Ti4Ni4In2BiSb (I-4) was studied in PBEsol+U, where its volume of the unit cell equals 399.6 Å³, its number of atoms in the cell equals 24 and its volume per atom equals 16.65 Å³.
InGaSTe (R3m) was studied in rev-vdW-DF2, where its volume of the unit cell (hexagonal axes, 12 atoms) equals 345.7 Å³.
Within r²SCAN, Al1 Ni4 Y1 (No. 65) is found to have a volume of the unit cell (Z = 2) of 165.8 Å³ and a volume per atom of 13.82 Å³.
Within PBEsol, Ba1 Ga1 O3 Sc1 Sn1 Sr1 (No. 129) is found to have a volume of the unit cell (16 atoms) of 295.0 Å³.
Within r²SCAN, Li2 Si15 Sn1 Y14 (No. 25) is found to have a volume of the unit cell of 698.9 Å³ and a number of atoms in the cell of 32.
Within PET-OMat-S (machine-learned potential), AgSbSe3 (C2/m) is found to have a volume of the unit cell (20 atoms) of 563.1 Å³.
Within r2SCAN+rVV10, PtMoTe4 (P21/m) is found to have a volume of the unit cell (12 atoms) of 311.0 Å³.
Al1 In3 O6 (No. 146) was studied in r²SCAN, where its volume of the unit cell (hexagonal axes, 30 atoms) equals 345.8 Å³.